Computed values

We ran r2SCAN meta-GGA on Ga2InAgSc4 in R-3m and found that its reflectance (450 nm) is 49 %, its reflectance (550 nm) is 50 %, its reflectance (633 nm) is 52 % and its reflectance (650 nm) is 53 %.

When NiCoZr3 in C2/m is calculated with r2SCAN meta-GGA, the reflectance (450 nm) is 55 %, the reflectance (550 nm) is 58 %, the reflectance (633 nm) is 61 % and the reflectance (650 nm) is 62 %.

We ran r2SCAN meta-GGA on GdFr2F6 in P-62m and found that its reflectance (450 nm) is 4 %, its reflectance (550 nm) is 3 %, its reflectance (633 nm) is 2 % and its reflectance (650 nm) is 2 %.

We ran r2SCAN meta-GGA on Co7Fe in Fmmm and found that its reflectance (450 nm) is 53 %, its reflectance (550 nm) is 64 %, its reflectance (633 nm) is 65 % and its reflectance (650 nm) is 65 %.

We ran r2SCAN meta-GGA on RhLaSi in P4/nmm and found that its reflectance (450 nm) is 46 %, its reflectance (550 nm) is 44 %, its reflectance (633 nm) is 46 % and its reflectance (650 nm) is 47 %.

We ran r2SCAN meta-GGA on MoZn3 in P63/mmc and found that its reflectance (450 nm) is 47 %, its reflectance (550 nm) is 47 %, its reflectance (633 nm) is 48 % and its reflectance (650 nm) is 47 %.

When Al7PdCa2 in P-4m2 is calculated with r2SCAN meta-GGA, the reflectance (450 nm) is 63 %, the reflectance (550 nm) is 61 %, the reflectance (633 nm) is 59 % and the reflectance (650 nm) is 59 %.

When In2Au2CaBa in P-3m1 is calculated with r2SCAN meta-GGA, the reflectance (450 nm) is 54 %, the reflectance (550 nm) is 63 %, the reflectance (633 nm) is 56 % and the reflectance (650 nm) is 56 %.

We ran r2SCAN meta-GGA on ZrHf6Mg in Amm2 and found that its reflectance (450 nm) is 54 %, its reflectance (550 nm) is 52 %, its reflectance (633 nm) is 54 % and its reflectance (650 nm) is 54 %.

When CdHo in Pm-3m is calculated with r2SCAN meta-GGA, the reflectance (450 nm) is 48 %, the reflectance (550 nm) is 48 %, the reflectance (633 nm) is 51 % and the reflectance (650 nm) is 51 %.

We ran r2SCAN meta-GGA on YTaFe2 in P4/mmm and found that its reflectance (450 nm) is 51 %, its reflectance (550 nm) is 47 %, its reflectance (633 nm) is 50 % and its reflectance (650 nm) is 51 %.

When Bi2Au9Ca in R-3m is calculated with r2SCAN meta-GGA, the reflectance (450 nm) is 52 %, the reflectance (550 nm) is 56 %, the reflectance (633 nm) is 57 % and the reflectance (650 nm) is 58 %.